Computed values

r²SCAN + SOC predicts that trigonal NaCrVCl₆ [P3̄1c, #163] has a spin magnetization of 0.34 T.
r²SCAN+rVV10 shifted to the HSE06 gap gives triclinic C₁₈H₄Cl₄N₄S₄ [P1̄, #2] a photon energy at which the direct absorption coefficient reaches 10 μm⁻¹ of 1.97 eV and a theoretical maximum power conversion efficiency of a 0.5 μm thick solar cell from direct absorption of 17.2 %.
r2SCAN meta-GGA predicts that monoclinic Ni₅Cu₂Zn₅ [C2/m, #12] has a partial DOS of Ni 3d states at EF per eV and Ni atom of 0.58, a partial DOS of Cu 3d states at EF per eV and Cu atom of 0.093 and a partial DOS of Zn 3d states at EF per eV and Zn atom of 0.010.
Boltzmann equation in the hybrid HSE06 gives orthorhombic RuOsIr₄Zn₂Ga₄Ge₄ [Pnn2, #34] (temperature: 300) a mean relative phonon linewidth at room temperature (HSE06) of 2.5 % and a HSE06 BTE fraction of phonon thermal conductivity arising from intermode tunneling at room temperature of 23.64 %.